DFT results

With HSE06+SOC, we obtain for electrons as charge carriers in Zn₂TeS [P4̄m2] a highest power factor over relaxation time (300 K) of 1.7 ×10¹⁰ W/(m K² s), a highest power factor over relaxation time (600 K) of 4.6 ×10¹⁰ W/(m K² s) and a highest power factor over relaxation time (900 K) of 8.9 ×10¹⁰ W/(m K² s).

With r²SCAN+rVV10 shifted to the HSE06 gap, we obtain for C₆H₁₈CaN₂O₇ [C2/c] a refractive index at 589 nm (at 53° from c) of 1.51, a refractive index at 589 nm (along b) of 1.57 and a refractive index at 589 nm (at 33° from a) of 1.62.

With DFT (r2SCAN), we obtain for Sc₅Ni₂RhIn₂ [P4/mbm] a colour CIELAB (L*) of 76, a colour CIELAB (a*) of 1, a colour CIELAB (b*) of 0.00 and a colour CIELAB (C*) of 1.

Calculations on LaAuCuGa₂ [P4/nmm] with WC yield a density of states within about 0.4 eV of the Fermi level of 0.551 states/eV per atom.